First-principles data

| compound | symmetry | theory | calculated electronic band gap [eV] |
|---|---|---|---|
| Ba2TeSe2 | I4/mmm, tetragonal | HSE | 1.97 |
| NiAsP | Pmn21 | HSE | 0.00 |